* Hg2Zn2SSe3 (R3m): DFT (PBEsol) volume of the unit cell (hexagonal axes) 590.7 Å³, number of formula units Z 3
* tantalum monoarsenide (TaAs) (I4_1md): DFT (PBE) volume of the unit cell 140.9 Å³, number of atoms in the cell 8
* Li2YLuSeS3 (Pm): DFT (r2SCAN) volume of the unit cell 164.8 Å³, number of atoms in the cell 8
* Hf4Pt4ZnHg3 (P-1): MACE-MPA-0 (machine-learned potential) (remark: doubtful: it relaxed to a cell whose proportions differ from the given one's by over 8%) volume of the unit cell 226.9 Å³, number of formula units Z 1
* CdI2-type platinic oxide: optB86b-vdW volume of the unit cell 35.22 Å³, number of atoms in the cell 3
* CaRhN (P4/mmm): SevenNet-l3i5 (machine-learned potential) volume of the unit cell (Z = 1) 49.00 Å³
* rhombohedral LaOF (R-3m): DFT (PBEsol) volume of the unit cell (hexagonal axes) 279.9 Å³, number of atoms in the cell 18
* alpha-LiMgP: DFT (r2SCAN) volume of the unit cell (12 atoms) 214.8 Å³